DFT results

hexagonal Ti4Nb2CdB10O2 in P-6m2 was studied in DFT-r2SCAN, where its enthalpy of formation equals -1.24 eV per atom.

monoclinic SrMg4O5 in P2_1/m was studied in DFT-r2SCAN, where its calculated direct gap Eg^dir equals 2.74 eV.